Simulation summary

- CuSc5S8 [F-43m]: r²SCAN largest Pockels coefficient 2.89 pm/V, largest n3r 57.1 pm/V, largest n3r over the permittivity along the field 3.90 pm/V, refractive index 2.704
- Ca4SSb2 [I-42d]: r2SCAN and r2SCAN+rVV10 largest Pockels coefficient 2.59 pm/V, largest n3r 58.1 pm/V, largest n3r over the permittivity along the field 1.33 pm/V
- CdGeN2 [Pna21]: r²SCAN largest Pockels coefficient 0.50 pm/V, largest n3r 7.31 pm/V, largest n3r over the permittivity along the field 0.62 pm/V
- hexagonal BaBr2: r2SCAN and r2SCAN+rVV10 largest Pockels coefficient 0.41 pm/V, largest n3r 2.76 pm/V, largest n3r over the permittivity along the field 0.30 pm/V
- B3LaO10Sr4 [Cm]: r²SCAN largest Pockels coefficient 2.29 pm/V, largest n3r 12.0 pm/V, largest n3r over the permittivity along the field 1.13 pm/V
- wurtzite CdSe [P63mc]: r2SCAN and r2SCAN+rVV10 largest Pockels coefficient 4.05 pm/V, largest n3r 66.0 pm/V, largest n3r over the permittivity along the field 6.64 pm/V
- BaO3PdSr [Imm2]: r²SCAN largest Pockels coefficient 5.87 pm/V, largest n3r 94.2 pm/V, largest n3r over the permittivity along the field 7.00 pm/V
- Al2Se3 [Cc]: r²SCAN largest Pockels coefficient 1.78 pm/V, largest n3r 22.3 pm/V, largest n3r over the permittivity along the field 2.20 pm/V
- Pb5ZrTi4O15 [Cmm2]: r²SCAN largest Pockels coefficient 19.5 pm/V, largest n3r 278 pm/V, largest n3r over the permittivity along the field 6.73 pm/V
- CdIn4P4Se [R3m]: r2SCAN and r2SCAN+rVV10 largest Pockels coefficient 3.67 pm/V, largest n3r 101 pm/V, largest n3r over the permittivity along the field 8.31 pm/V
- LaP3O9 [C2221]: r²SCAN largest Pockels coefficient 1.23 pm/V, largest n3r 5.47 pm/V, largest n3r over the permittivity along the field 0.74 pm/V
- BaLa2Ti3O10 [Cmcm]: r²SCAN largest Pockels coefficient 0.00 pm/V, largest n3r 0.00 pm/V, largest n3r over the permittivity along the field 0.00 pm/V